Simulation summary

crystal & theory & remark & result \\
\hline
Fm-3m VN(100) on Fm-3m TiN(100) & r²SCAN+rVV10 & - & work of separation W_sep 3.63 J m⁻²; shortest interfacial contact distance 2.05 Å; contact potential difference Φ(VN) − Φ(TiN) 0.86 eV \\
Cr2AlC(0001) (P63/mmc) grown on BaMg2Sb2(0001) (P-3m1) & r²SCAN+rVV10 & this method failed a lab check: work of separation & work of separation W_sep 2.40 J m⁻² \\
InGa3N4(010) (Cm) [wurtzite (11-20)] grown on SrTiN2(001) (P4/nmm) & r²SCAN+rVV10 & - & work of separation W_sep 2.14 J m⁻²; shortest interfacial contact distance 2.20 Å; interfacial dipole 3.57 eV \\
I41md TaAs(001) on P42/mnm MoO2(001) & r²SCAN+rVV10 & - & work of separation W_sep 2.41 J m⁻²; shortest interfacial contact distance 2.27 Å; contact potential difference Φ(TaAs) − Φ(MoO2) 0.07 eV \\
Ir(111) on GaN(11−20) (wurtzite structure) & r²SCAN+rVV10 & this method failed its lab check & work of separation W_sep 2.31 J m⁻²; min(W_sep, 2γ_metal) 2.31 J m⁻²; wetting angle 102 ° \\
Pnma GdAlO3(100) on F-43m CdS(110) & r²SCAN+rVV10 & - & work of separation W_sep 0.68 J m⁻²; shortest interfacial contact distance 2.21 Å; interfacial dipole -0.68 eV \\
film of Ta(110) on β-YF3-type YF3(001) & r²SCAN+rVV10 & this method failed a lab check: a work of adhesion's change between two substrates & work of separation W_sep 1.12 J m⁻²; min(W_sep, 2γ_metal) 1.12 J m⁻²; wetting angle 128 ° \\
ThP(100) (Fm-3m) grown on NdCd(110) (Pm-3m) & r²SCAN+rVV10 & - & work of separation W_sep 1.46 J m⁻²; shortest interfacial contact distance 2.84 Å; contact potential difference Φ(ThP) − Φ(NdCd) -0.681 eV \\